First-principles data

When Sn2VO4F [Pbca] is calculated with r2SCAN+rVV10, the unit cell volume (Z = 8) is 858.9 Å³ and the volume per atom is 13.42 Å³.

We ran r2SCAN on NaAs [P212121] and found that its unit cell volume is 385.8 Å³ and its number of formula units Z is 8.

We ran MACE-MPA-0+D3(BJ) (machine-learned potential) on La3NbO7 [Cmcm] and found that its unit cell volume is 655.3 Å³ and its number of atoms in the cell is 44.

When InGa2AlAs4 [P-4m2] is calculated with GFN1-xTB (tight binding), the unit cell volume is 190.8 Å³ and the number of formula units Z is 1.

When Zn2In2Se5 [C2] is calculated with r2SCAN+rVV10, the unit cell volume (144 atoms) is 3725 Å³.

When MnPd7 [Fm-3m] is calculated with r2SCAN, the unit cell volume (32 atoms) is 477.4 Å³ and the volume per atom is 14.92 Å³.

When W3NbSi8 [P4/mmm] is calculated with PET-OMAD-S (machine-learned potential), the unit cell volume (Z = 1) is 163.5 Å³.

When Ca2HfTaSb4 [P2/m] is calculated with HSE06, the unit cell volume is 214.7 Å³, the number of atoms in the cell is 8 and the volume per atom is 26.83 Å³.

We ran r2SCAN+D3(BJ) on HfSn2Se6 [C2/m] and found that its unit cell volume (18 atoms) is 470.8 Å³ and its volume per atom is 26.16 Å³.

When ZrSnS4 [C2/m] is calculated with PBE+D3(BJ), the unit cell volume (12 atoms) is 267.4 Å³ and the volume per atom is 22.28 Å³.

When CsAu3S2 [P-3m1] is calculated with r2SCAN, the unit cell volume (Z = 1) is 180.1 Å³ and the volume per atom is 30.02 Å³.

When K2ZrO3 [Pnma] is calculated with r2SCAN, the unit cell volume is 428.3 Å³ and the number of formula units Z is 4.